RuPtCoNi2Al3 [#160], 1 + 1 superlattice by DFT (r2SCAN) => density of states within about 0.4 eV of the Fermi level 0.684 states/eV per atom, spin polarisation near the Fermi level -33.15 %, largest spin moment on one atom 1.960 μB
Fe3Ni20B6 [#225], neutral point defect O_i, 29-atom cell by mTASK => density of states within about 0.4 eV of the Fermi level 0.696 states/eV per atom, spin polarisation near the Fermi level -36.17 %, net spin moment of the cell 16.27 μB, largest spin moment on one atom 3.474 μB
NiCu5Al4 [#156], point defect In_Al (site 2 of 4), 25% In by hybrid DFT (HSE06) => density of states within about 0.4 eV of the Fermi level 0.265 states/eV per atom, spin polarisation near the Fermi level -7.04 %
Nb3AlC2N2 [#156], neutral point defect N_C (site 1 of 2), 32-atom cell by rev-vdW-DF2 => density of states within about 0.4 eV of the Fermi level 0.440 states/eV per atom
A15 V3Sn [Pm-3n] by r²SCAN+D3(BJ) => density of states within about 0.4 eV of the Fermi level 1.259 states/eV per atom
SrIr4In6 [#121] by DFT (PBEsol) => density of states within about 0.4 eV of the Fermi level 0.662 states/eV per atom
Ni4In3Sn3 [#10], 1 + 1 superlattice by DFT (PBEsol) => density of states within about 0.4 eV of the Fermi level 0.410 states/eV per atom, shear modulus (Hill average) 39.30 GPa, Young's modulus (Hill average) 104.6 GPa, Poisson's ratio (Hill average) 0.331, longitudinal speed of sound in a polycrystal 4.202 km/s, transverse speed of sound in a polycrystal 2.115 km/s
Nb2WIrO8 [#44] by MS1 => density of states within about 0.4 eV of the Fermi level 0.369 states/eV per atom
TiWN2 [#156] by DFT (PBEsol) => density of states within about 0.4 eV of the Fermi level 0.574 states/eV per atom
Ca2IrPd3Ga4 [#21], point defect Sn_Ga (site 1 of 3), 1 in 12 by HSEsol => density of states within about 0.4 eV of the Fermi level 0.338 states/eV per atom
ordered TiMoS2.5Te1.5 [#156] by r²SCAN+D3(BJ)-ATM => density of states within about 0.4 eV of the Fermi level 0.398 states/eV per atom
Ba2TiRuO6 [#139], point defect La_Ba, 1 in 6 by DFT (r2SCAN) => density of states within about 0.4 eV of the Fermi level 0.222 states/eV per atom, spin polarisation near the Fermi level -95.67 %, net spin moment of the cell 5 μB, largest spin moment on one atom 1.111 μB
In9SnBi2 [P4/mmm] by DFT (LDA) => density of states within about 0.4 eV of the Fermi level 0.495 states/eV per atom
Ti2GaC MAX phase, point defect Cl_C, 1 in 8 by DFT (r2SCAN) => density of states within about 0.4 eV of the Fermi level 0.413 states/eV per atom
ordered Mn5Ge1.5Si1.5 [#189], neutral point defect V_Mn (next to 3 Ge, 10 Mn and 2 Si), 32-atom cell by hybrid DFT (HSE06) => density of states within about 0.4 eV of the Fermi level 0.360 states/eV per atom, spin polarisation near the Fermi level -40.81 %, net spin moment of the cell 61.97 μB, largest spin moment on one atom 3.801 μB
Ta5W4Co [P4/mmm] by DFT (PBEsol) => density of states within about 0.4 eV of the Fermi level 0.735 states/eV per atom
h-TiAl2 by DFT (PBEsol) => density of states within about 0.4 eV of the Fermi level 0.489 states/eV per atom
Sn2C13Si [P3m1] by GFN1-xTB (tight binding) => density of states within about 0.4 eV of the Fermi level 0.222 states/eV per atom
ScAgCuAl [#216], point defect Cd_Al, 1 in 8 by DFT (PBEsol) => density of states within about 0.4 eV of the Fermi level 0.430 states/eV per atom
MgCoPtSi2 [C2/m], 1 + 1 superlattice by DFT (r2SCAN) => density of states within about 0.4 eV of the Fermi level 0.465 states/eV per atom
Nb8CN3 [#164] by hybrid DFT (HSE06) => density of states within about 0.4 eV of the Fermi level 0.345 states/eV per atom
osmium monosilicide [#221], neutral point defect V_Os, 32-atom cell by vdW-DF3-opt2 => density of states within about 0.4 eV of the Fermi level 0.270 states/eV per atom
Sr2PdAl [#160] by SOGGA11 => density of states within about 0.4 eV of the Fermi level 0.884 states/eV per atom
Ti8ZnC4 [#87] by DFT (LDA) (remark: doubtful: the average over energy may be far from the value at the Fermi level itself, and can even change the other way) => density of states within about 0.4 eV of the Fermi level 0.722 states/eV per atom